Simulation summary

Mo5CrSi2 (P-4m2)
functional: r²SCAN
mean spins with what they induce (Cr): 0.74 μB

ScBr (R-3m)
functional: r2SCAN+D4
volume: 26 Å³/atom

C6H10NO5P (P-1)
functional: r2SCAN+rVV10
mean Bader basin volume (C): 9.9 Å³
mean Bader basin volume (H): 3.9 Å³
mean Bader basin volume (P): 2.9 Å³
mean Bader basin volume (O): 16.7 Å³
mean Bader basin volume (N): 12.7 Å³

monoclinic V2O3, neutral oxygen vacancy, site 8f at 0.15 0.4 0.76, O-rich
functional: r2SCAN+U
change of net moment: 2 μB

HgInAlTe4 (I-4)
functional: r2SCAN+rVV10
energy above hull: 0.0 meV/atom
cohesive energy: 2.87 eV/atom
density: 6.05 g/cm³
formation energy with spin-orbit coupling: -0.418 eV/atom

Sr2PdCuAl4 (Amm2)
functional: r²SCAN
shear modulus: 36.9 GPa
Young's modulus: 90.5 GPa
Poisson ratio: 0.23
density: 4.26 g/cm³
hydrostatic bulk modulus: 53.5 GPa
universal anisotropy index: 0.57

Pr2NiO4 (Cmce)
functional: r2SCAN+U
remark: has imaginary modes
most imaginary phonon frequency: -40 cm-1
highest phonon frequency: 709 cm-1

Ti4Pd20AgAu11In4 (P2)
functional: r²SCAN
magnetic moment: 0.0 μB/atom

Sc2Ni5Cu5 (Pmmm), scandium-site lanthanum (next to 10 Cu and 8 Ni), 1 in 4
functional: HSE
remark: doubtful: it includes the strain energy of another functional's geometry
substitution energy: -0.4 eV

CaIn2O4 (Fd-3m)
functional: r²SCAN
formation energy: -2.3 eV/atom

NiAu2In (P4/mmm)
functional: GGA-PBEsol
lowest optical phonon at the zone centre (negative if imaginary): 68.84 cm⁻¹

Na2AgSb (Cmcm), at 300 K
functional: r2SCAN+rVV10
median free path (heat carriers): 20 nm
median speed (heat carriers): 1.8 km/s
median lifetime (heat carriers): 10 ps